Within HSEsol, Al1 B1 S3 (Cc, monoclinic) is found to have a cell volume (20 atoms) of 333.0 Å³ and a volume per atom of 16.65 Å³.
Ti2TaCu6 (P6/mmm) was studied in r2SCAN meta-GGA, where its cell volume (Z = 1) equals 118.5 Å³.
Within SevenNet-0 (machine-learned potential), As1 Li2 S2 Se2 Tl1 (Fmm2, orthorhombic) (remark: doubtful: it relaxed to a cell whose proportions differ from the given one's by over 8%) is found to have a cell volume (Z = 4) of 782.4 Å³.
Ag1 Sc1 Te2 (R3̄m, rhombohedral) was studied in r2SCAN+rVV10, where its cell volume (hexagonal axes, 12 atoms) equals 316.9 Å³.
O3 Pb1 S1 (P2₁/m, monoclinic) was studied in GGA-PBEsol, where its cell volume (10 atoms) equals 144.5 Å³ and its volume per atom equals 14.45 Å³.
Within GGA-PBEsol, NbV2W9 (Immm) is found to have a cell volume (Z = 2) of 368.5 Å³.
Within SCAN, Zr3Sc3Sn2 (Fmmm) is found to have a cell volume of 709.2 Å³ and a number of formula units Z of 4.
Within DFT-LDA, Re1 S8 Sn2 Ta1 (Pmm2, orthorhombic) (remark: doubtful: it relaxed to a cell whose proportions differ from the given one's by over 8%) is found to have a cell volume (Z = 1) of 235.9 Å³.
As2 Ga3 N1 (P3m1, trigonal) was studied in MS-PBEl, where its cell volume equals 115.3 Å³ and its number of formula units Z equals 1.
Within r2SCAN+U, Bi4 O11 Pb2 Y2 (P1, triclinic) is found to have a cell volume of 337.2 Å³ and a number of formula units Z of 1.
rocksalt PbSe was studied in rev-vdW-DF2, where its cell volume (8 atoms) equals 234.8 Å³.
Se2 Ta1 (R3̄m, rhombohedral) was studied in rVV10, where its cell volume (hexagonal axes, 9 atoms) equals 209.0 Å³ and its volume per atom equals 23.22 Å³.
Within r2SCAN meta-GGA, Mn1 Mo1 V4 (P4/mmm, tetragonal) is found to have a cell volume of 80.34 Å³ and a number of atoms in the cell of 6.
Within PET-OMat-S (machine-learned potential), Au1 Li1 Mn1 (I4mm, tetragonal) is found to have a cell volume (6 atoms) of 94.01 Å³.
Within BLYP, Cr (Im-3m) (remark: doubtful) is found to have a cell volume of 23.82 Å³ and a number of atoms in the cell of 2.
Br4 Cl2 Cs2 Ti1 (I4/mmm, tetragonal) was studied in PET-OMat-S (machine-learned potential), where its cell volume (18 atoms) equals 653.8 Å³.
F6 Rb2 Si1 (P3̄m1, trigonal) was studied in r2SCAN meta-GGA, where its cell volume equals 134.6 Å³, its number of formula units Z equals 1 and its volume per atom equals 14.96 Å³.
Cl1 Hg1 Tl1 (P4/nmm, tetragonal) was studied in PET-OMat-S (machine-learned potential), where its cell volume equals 201.1 Å³ and its number of formula units Z equals 2.
Within PET-OMAD-S (machine-learned potential), Cd5 Mg3 Te8 (Cm, monoclinic) is found to have a cell volume (32 atoms) of 1085 Å³ and a volume per atom of 33.90 Å³.
rhombohedral Sb (R-3m) was studied in PET-OMat-S (machine-learned potential), where its cell volume (hexagonal axes) equals 192.2 Å³ and its number of atoms in the cell equals 6.
Within GGA-PBE, Ga2 Ge4 Mn6 Nb1 (P6/mmm, hexagonal) is found to have a cell volume of 182.7 Å³ and a number of atoms in the cell of 13.
Within r2SCAN meta-GGA, LiBr (F-43m) is found to have a cell volume of 198.3 Å³, a number of formula units Z of 4 and a volume per atom of 24.78 Å³.
Within r2SCAN meta-GGA, Mg1 Pb1 Se3 Zn1 (P3m1, trigonal) is found to have a cell volume of 171.8 Å³ and a number of formula units Z of 1.
Within r2SCAN meta-GGA, Pt3 Tl1 (Pm3̄m, cubic) is found to have a cell volume (Z = 1) of 67.08 Å³.
Within SOGGA, Ni6 Ta1 V1 (Pmm2, orthorhombic) is found to have a cell volume of 90.19 Å³, a number of formula units Z of 1 and a volume per atom of 11.27 Å³.
Cl7 Re6 Se8 Tl5 (R3c, rhombohedral) was studied in r2SCAN+rVV10, where its cell volume (hexagonal axes) equals 3972 Å³ and its number of formula units Z equals 6.
O4 Pb1 Tl2 (Fd3̄m, cubic) was studied in r2SCAN meta-GGA, where its cell volume equals 931.3 Å³ and its number of formula units Z equals 8.
Within MACE-MPA-0 (machine-learned potential), Al1 La3 O9 Ti2 (P3̄m1, trigonal) is found to have a cell volume of 178.7 Å³ and a number of formula units Z of 1.
Ba2 C1 Fe2 Si2 (C2/m, monoclinic) was studied in r2SCAN meta-GGA, where its cell volume (14 atoms) equals 303.1 Å³.
Within rVV10, Se4 Sn3 Te2 (P3̄m1, trigonal) (remark: doubtful: two programs disagree under rVV10) is found to have a cell volume of 258.2 Å³ and a number of atoms in the cell of 9.
Within SevenNet-0 (machine-learned potential), Sr2LaTaO6 (C2/m) is found to have a cell volume (Z = 2) of 310.3 Å³.
Within r2SCAN+D3(BJ), AgAuI4 (C2/m) is found to have a cell volume (12 atoms) of 455.2 Å³.